Calculated properties

According to r²SCAN, a (021)-oriented Al$_{2}$NiSc surface (No. 63) (top layer Sc, then Al) has an isotropic part of the surface stress tensor (positive for tension) of 1.2 N/m.